DFT results

Compound & Space group & Functional & Remark & Result \\
\hline
FeMg$_{2}$SrH$_{8}$ & No. 164 & MACE-MPA-0 (machine-learned potential) & - & volume of the conventional unit cell (Z = 1) 114.9 Å³; volume per atom 9.574 Å³ \\
GeSi11 & Pmm2 & GGA-PBEsol & - & volume of the conventional unit cell (Z = 1) 243.2 Å³; volume per atom 20.26 Å³ \\
Cu$_{2}$LuYC$_{2}$ & No. 69 & GGA-PBEsol & - & volume of the conventional unit cell 719.1 Å³; number of atoms in the cell 48; volume per atom 14.98 Å³ \\
MoVInO$_{7}$ & No. 160 & r²SCAN & - & volume of the conventional unit cell (hexagonal axes) 633.0 Å³; number of formula units Z 3 \\
YTlS$_{2}$ & No. 166 & RPBE & - & volume of the conventional unit cell (hexagonal axes) 331.4 Å³; number of formula units Z 3 \\
ordered Ta$_{0.5}$Nb$_{0.5}$OBr$_{2}$ & No. 1 & r²SCAN+D4 & - & volume of the conventional unit cell 185.3 Å³; number of atoms in the cell 8 \\
Mo$_{3}$NbTe$_{8}$ & No. 6 & PBE+D3(BJ) & - & volume of the conventional unit cell (12 atoms) 292.6 Å³ \\
AgYTlTe$_{4}$ & No. 129 & r²SCAN+rVV10 & - & volume of the conventional unit cell (Z = 2) 410.5 Å³ \\
As$_{23}$Te$_{2}$S$_{24}$Br$_{23}$ & No. 1 & HSE06+D3 & - & volume of the conventional unit cell (72 atoms) 1762 Å³; volume per atom 24.47 Å³ \\
collapsed tetragonal Fe$_{2}$CaAs$_{2}$ & - & GGA-PBEsol & - & volume of the conventional unit cell 158.0 Å³; number of atoms in the cell 10 \\
L12 Pt$_{3}$Y & No. 221 & HSEsol & - & volume of the conventional unit cell (Z = 1) 66.36 Å³ \\
chalcopyrite AlAgS$_{2}$ & - & optB86b-vdW & - & volume of the conventional unit cell 338.7 Å³; number of formula units Z 4; volume per atom 21.17 Å³ \\
Mg$_{2}$SiGeSb$_{4}$ & No. 82 & PET-OMat-S (machine-learned potential) & - & volume of the conventional unit cell 508.3 Å³; number of formula units Z 2 \\
ZrCs$_{2}$PCl & No. 187 & r²SCAN & - & volume of the conventional unit cell (Z = 1) 204.3 Å³ \\
SnSi3 & R3m & PET-OMAD-S (machine-learned potential) & - & volume of the conventional unit cell (hexagonal axes) 279.2 Å³; number of atoms in the cell 12; volume per atom 23.26 Å³ \\
CoErSi & No. 62 & r²SCAN & - & volume of the conventional unit cell (12 atoms) 194.4 Å³ \\
Al$_{3}$AgNi & No. 160 & MACE-MPA-0 (machine-learned potential) & - & volume of the conventional unit cell (hexagonal axes) 230.3 Å³; number of formula units Z 3; volume per atom 15.35 Å³ \\
CuAgAs₂S₂ & Pmn2₁ & PET-OMAD-S (machine-learned potential) & - & volume of the conventional unit cell (Z = 2) 248.7 Å³ \\
Sn$_{3}$Ge$_{4}$C & No. 156 & HSE03 & - & volume of the conventional unit cell (8 atoms) 192.5 Å³ \\
ZnMg$_{2}$SSe$_{2}$ & No. 36 & r²SCAN & - & volume of the conventional unit cell (24 atoms) 572.7 Å³ \\
Ti$_{2}$N$_{2}$O & No. 12 & GGA-PBEsol & - & volume of the conventional unit cell 213.7 Å³; number of atoms in the cell 20 \\
IrBaCs$_{2}$O$_{4}$ & No. 119 & r²SCAN & not the ground state & volume of the conventional unit cell (16 atoms) 333.3 Å³ \\
Bi$_{5}$Hf$_{3}$In & No. 191 & GGA-PBEsol & - & volume of the conventional unit cell (Z = 1) 269.1 Å³ \\
VPd$_{2}$LaO$_{6}$ & No. 2 & r²SCAN & - & volume of the conventional unit cell 292.4 Å³; number of atoms in the cell 20 \\